{"compound": "bilayer with BiTeCl on top of CdPSe3", "method": "r²SCAN+rVV10", "adhesion energy [meV/Å²]": 10.3, "interfacial distance [Å]": 3.39, "interface dipole (ID) [eV]": -0.00124}
{"compound": "MoTe2 on TiNBr", "method": "r²SCAN+rVV10", "remark": "unreliable, as it has next to no gap", "adhesion energy [meV/Å²]": 14.9, "interfacial distance [Å]": 3.67, "interface dipole (ID) [eV]": -0.998}
{"compound": "bilayer with GaS on top of GeH", "method": "r²SCAN+rVV10", "adhesion energy [meV/Å²]": 8.31, "interfacial distance [Å]": 2.75, "interface dipole (ID) [eV]": -0.0271}
{"compound": "bilayer with HfSe3 on top of GaSe", "method": "r²SCAN+rVV10", "adhesion energy [meV/Å²]": 14.34, "interfacial distance [Å]": 3.556, "interface dipole (ID) [eV]": -0.029}
{"compound": "WSeS on ZrSSe", "method": "r²SCAN+rVV10", "adhesion energy [meV/Å²]": 15.60, "interfacial distance [Å]": 3.36, "interface dipole (ID) [eV]": -0.053}
{"compound": "BiOCl on MgAl2S4", "method": "r²SCAN+rVV10", "adhesion energy [meV/Å²]": 11.7, "interfacial distance [Å]": 3.41, "interface dipole (ID) [eV]": -0.0239}
{"compound": "bilayer with HfSSe on top of MoSeTe", "method": "r²SCAN+rVV10", "remark": "unreliable, as it has next to no gap", "adhesion energy [meV/Å²]": 15.83, "interfacial distance [Å]": 3.673, "interface dipole (ID) [eV]": 0.156}
{"compound": "bilayer with WTeS on top of WSSe", "method": "r²SCAN+rVV10", "adhesion energy [meV/Å²]": 18.0, "interfacial distance [Å]": 3.45, "interface dipole (ID) [eV]": 0.0775}
{"compound": "bilayer with PtSe2 on top of MoSe2", "method": "r²SCAN+rVV10", "adhesion energy [meV/Å²]": 16.0, "interfacial distance [Å]": 3.49, "interface dipole (ID) [eV]": 0.0614}
{"compound": "bilayer with SrFI on top of MoTeSe", "method": "r²SCAN+rVV10", "adhesion energy [meV/Å²]": 12.0, "interfacial distance [Å]": 3.68, "interface dipole (ID) [eV]": -0.114}
{"compound": "bilayer with antimonene on top of MoS2", "method": "r²SCAN+rVV10", "adhesion energy [meV/Å²]": 13.91, "interfacial distance [Å]": 3.583, "interface dipole (ID) [eV]": -0.08}
{"compound": "bilayer with phosphorene on top of MoxW1−xSe2 (x = 0.5)", "method": "r²SCAN+rVV10", "adhesion energy [meV/Å²]": 18.49, "interfacial distance [Å]": 3.491, "interface dipole (ID) [eV]": 0.059}
{"compound": "bilayer with MoSTe on top of ZrS2", "method": "r²SCAN+rVV10", "remark": "unreliable, as it has next to no gap", "adhesion energy [meV/Å²]": 16.5, "interfacial distance [Å]": 3.60, "interface dipole (ID) [eV]": -0.576}
{"compound": "bilayer with WSi2N4 on top of MoxW1−xSe2 (x = 0.75)", "method": "r²SCAN+rVV10", "adhesion energy [meV/Å²]": 19.1, "interfacial distance [Å]": 3.38, "interface dipole (ID) [eV]": -0.153}
{"compound": "bilayer with BiITe on top of WS2", "method": "r²SCAN+rVV10", "adhesion energy [meV/Å²]": 14.05, "interfacial distance [Å]": 3.562}
{"compound": "bilayer with In2Se3-tet on top of ZrNI", "method": "r²SCAN+rVV10", "adhesion energy [meV/Å²]": 13.17, "interfacial distance [Å]": 3.664, "interface dipole (ID) [eV]": 0.064}
{"compound": "bilayer with PbI2 on top of GeBi2Te4", "method": "r²SCAN+rVV10", "adhesion energy [meV/Å²]": 10.59, "interfacial distance [Å]": 3.761}
{"compound": "bilayer with GaSe on top of SbI3", "method": "r²SCAN+rVV10", "adhesion energy [meV/Å²]": 10.3, "interfacial distance [Å]": 3.70, "interface dipole (ID) [eV]": 0.00734}
{"compound": "ZrS3 on ZrNCl", "method": "r²SCAN+rVV10", "adhesion energy [meV/Å²]": 14.11, "interfacial distance [Å]": 3.365, "interface dipole (ID) [eV]": 0.025}
{"compound": "bilayer with PtS2 on top of TiNBr", "method": "r²SCAN+rVV10", "adhesion energy [meV/Å²]": 12.0, "interfacial distance [Å]": 3.44, "interface dipole (ID) [eV]": 0.0446}
{"compound": "bilayer with SnS on top of MoS2", "method": "r²SCAN+rVV10", "adhesion energy [meV/Å²]": 19.63, "interfacial distance [Å]": 3.313, "interface dipole (ID) [eV]": -0.174}
{"compound": "BiBrTe on MoTeSe", "method": "r²SCAN+rVV10", "adhesion energy [meV/Å²]": 14.18, "interfacial distance [Å]": 3.584, "interface dipole (ID) [eV]": -0.049}
{"compound": "bilayer with GeH on top of BiTeI", "method": "r²SCAN+rVV10", "remark": "unreliable, as it has next to no gap", "adhesion energy [meV/Å²]": 7.32}
{"compound": "bilayer with GeBi2Te4 on top of CdI2", "method": "r²SCAN+rVV10", "adhesion energy [meV/Å²]": 11.22, "interfacial distance [Å]": 3.768}